Computed values

YSc(BO3)2 (space group R-3) | r²SCAN | volume of the unit cell (hexagonal axes): 327.3 Å³ | number of formula units Z: 3
YAg2Al (space group Fm-3m) | LAK | unit cell volume: 332.8 Å³ | number of atoms in the cell: 16
monoclinic ZnWO4 | r²SCAN | unit cell volume (12 atoms): 131.5 Å³ | volume per atom: 10.96 Å³
RbK2TlBr6 (space group R3) | r²SCAN+rVV10 | unit-cell volume (hexagonal axes): 1137 Å³ | number of formula units Z: 3